formula & symmetry & functional & result \\
\hline
tetragonal TaAg & P4/nmm, tetragonal & DFT (PBEsol) & volume of the unit cell (Z = 2) 69.02 Å³; volume per atom 17.26 Å³ \\
trigonal Ta2NbSi2C5 & P3m1, trigonal & DFT (r2SCAN) & cell volume V 125.8 Å³; number of atoms in the cell 10 \\
cubic MgTiIrAl & F-43m, cubic & DFT (r2SCAN) & unit cell volume 240.1 Å³; number of atoms in the cell 16; volume per atom 15.01 Å³ \\
monoclinic VCuSi2 & P21/m, monoclinic & DFT (r2SCAN) & unit cell volume (8 atoms) 111.5 Å³ \\
C15 ZrV2 & Fd-3m, cubic & rev-vdW-DF2 & cell volume V 388.8 Å³; number of atoms in the cell 24 \\
rhombohedral ordered LiTa0.5Nb0.5O3 & R3, rhombohedral & PET-OMAD-S (machine-learned potential) & volume of the unit cell (hexagonal axes) 315.0 Å³; number of atoms in the cell 30 \\
tetragonal La2UTc2 & P4/mbm, tetragonal & r2SCAN+rVV10 & conventional cell volume 228.6 Å³; number of atoms in the cell 10 \\
rhombohedral Ti3Cu2AgS8 & R-3m, rhombohedral & DFT (r2SCAN) & unit cell volume (hexagonal axes, Z = 3) 769.3 Å³; volume per atom 18.32 Å³ \\
D023 MnPd3 & - & DFT (r2SCAN) & conventional cell volume (16 atoms) 238.1 Å³ \\
tetragonal ordered ZrGe0.5Si0.5O4 & I-4, tetragonal & PET-OMat-S+D3(BJ) (machine-learned potential) & unit cell volume (24 atoms) 245.9 Å³ \\
Li2BrI & P4/mmm & PBEsol+D3 & cell volume 89.09 Å³; number of formula units Z 1 \\
tetragonal Y6SiC2Pb & P4/mmm, tetragonal & DFT (LDA) & unit cell volume 215.6 Å³; number of atoms in the cell 10; volume per atom 21.56 Å³ \\
monoclinic CsTlF2 & C2/m, monoclinic & DFT (r2SCAN) & unit cell volume (16 atoms) 396.9 Å³; volume per atom 24.80 Å³ \\
cubic Ba2BiTaO6 & - & DFT (r2SCAN) & unit cell volume (40 atoms) 637.2 Å³ \\
orthorhombic WNBr3 & Pmc21, orthorhombic & r2SCAN+rVV10 & unit cell volume (20 atoms) 582.6 Å³ \\
NbPd6Sb & P4/mmm & DFT (r2SCAN) & volume of the unit cell (8 atoms) 126.6 Å³; volume per atom 15.83 Å³ \\
Ti4VC2N3 & R3m & DFT (r2SCAN) & unit cell volume (hexagonal axes) 286.9 Å³; number of formula units Z 3 \\
trigonal ordered Cd0.375Hg0.25Zn0.375S & P3m1, trigonal & PET-MAD-S 1.6+D3(BJ) (machine-learned potential) & unit cell volume (16 atoms) 366.8 Å³ \\
rhombohedral NaYbO2 & R-3m, rhombohedral & r2SCAN+rVV10 & cell volume (hexagonal axes, Z = 3) 153.9 Å³; volume per atom 12.83 Å³ \\
hexagonal MgZr6Sn & P-6m2, hexagonal & DFT (LDA) & unit-cell volume 168.5 Å³; number of formula units Z 1; volume per atom 21.06 Å³ \\
Ta3VO10 & Amm2 & DFT (PBEsol) & cell volume V (28 atoms) 455.9 Å³; volume per atom 16.28 Å³ \\
fcc Ca & Fm-3m, cubic & DFT (PBEsol) & cell volume 160.9 Å³; number of atoms in the cell 4; volume per atom 40.23 Å³ \\
U3O8 & P-62m & MACE-MPA-0 (machine-learned potential) & unit cell volume (11 atoms) 169.8 Å³ \\
monoclinic CoCuAl5 & Cm, monoclinic & EAM (force field) & cell volume V 212.3 Å³; number of formula units Z 2 \\